Simulation summary

According to r2SCAN+rVV10, monoclinic FrTaBr6 (C2/c, no. 15) has a mean Bader charge (Fr) of 0.88 e, a mean Bader charge (Ta) of 2.33 e and a mean Bader charge (Br) of -0.53 e.
At the r2SCAN level, orthorhombic ScZrCo (Cmc21, no. 36) shows a mean Bader charge (Sc) of 1.34 e, a mean Bader charge (Zr) of 0.68 e and a mean Bader charge (Co) of -2.02 e.
At the r2SCAN+rVV10 level, orthorhombic Cu2CdSiTe2Se2 (Fmm2, no. 42) shows a mean Bader charge (Cu) of 0.31 e, a mean Bader charge (Cd) of 0.70 e, a mean Bader charge (Si) of 1.44 e, a mean Bader charge (Te) of -0.47 e and a mean Bader charge (Se) of -0.91 e.
At the r2SCAN level, Li4Mg2HgTl (P-4m2) shows a mean Bader charge (Li) of 0.85 e, a mean Bader charge (Mg) of 1.22 e, a mean Bader charge (Hg) of -2.95 e and a mean Bader charge (Tl) of -2.88 e.
At the r2SCAN level, ScHfGa2 (P4/mmm) shows a mean Bader charge (Sc) of 1.30 e, a mean Bader charge (Hf) of 0.96 e and a mean Bader charge (Ga) of -1.13 e.
According to r2SCAN, orthorhombic BaCuMg2Se4 (Cmcm, no. 63) has a mean Bader charge (Ba) of 1.43 e, a mean Bader charge (Cu) of 0.43 e, a mean Bader charge (Mg) of 1.69 e and a mean Bader charge (Se) of -1.31 e.
According to r2SCAN, cubic Cs2AgGaF6 (Fm-3m, no. 225) has a mean Bader charge (Cs) of 0.92 e, a mean Bader charge (Ag) of 0.81 e, a mean Bader charge (Ga) of 2.18 e and a mean Bader charge (F) of -0.80 e.
According to r2SCAN+U, SrCdMn2F8 (Cmmm) has a mean Bader charge (Sr) of 1.72 e, a mean Bader charge (Cd) of 1.51 e, a mean Bader charge (Mn) of 1.66 e and a mean Bader charge (F) of -0.82 e.
At the r2SCAN level, Ca2ZnAs2 (Cmc21) shows a mean Bader charge (Ca) of 1.43 e, a mean Bader charge (Zn) of 0.35 e and a mean Bader charge (As) of -1.60 e.
At the r2SCAN level, tetragonal Ta5Mo4Pd (P4/mmm, no. 123) shows a mean Bader charge (Ta) of 0.70 e, a mean Bader charge (Mo) of -0.57 e and a mean Bader charge (Pd) of -1.20 e.
According to r2SCAN+rVV10, monoclinic SrSb2O4 (C2/m, no. 12) has a mean Bader charge (Sr) of 1.64 e, a mean Bader charge (Sb) of 1.87 e and a mean Bader charge (O) of -1.35 e.
At the r2SCAN level, Ba6Mg23 (Fm-3m) shows a mean Bader charge (Ba) of 0.95 e and a mean Bader charge (Mg) of -0.14 e.
At the r2SCAN+U level, orthorhombic Bi3FeO6 (Cmc21, no. 36) shows a mean Bader charge (Bi) of 1.95 e, a mean Bader charge (Fe) of 1.75 e and a mean Bader charge (O) of -1.27 e.
According to r2SCAN+rVV10, monoclinic Rb2BaMgBr6 (P21/c, no. 14) has a mean Bader charge (Rb) of 0.85 e, a mean Bader charge (Ba) of 1.55 e, a mean Bader charge (Mg) of 1.72 e and a mean Bader charge (Br) of -0.83 e.
According to r2SCAN, Ag3Sc3ZrSe8 (R-3m) has a mean Bader charge (Ag) of 0.47 e, a mean Bader charge (Sc) of 1.80 e, a mean Bader charge (Zr) of 2.09 e and a mean Bader charge (Se) of -1.11 e.
At the r2SCAN level, tetragonal La2Ni4Ge3As (P4mm, no. 99) shows a mean Bader charge (La) of 1.55 e, a mean Bader charge (Ni) of -0.26 e, a mean Bader charge (Ge) of -0.43 e and a mean Bader charge (As) of -0.78 e.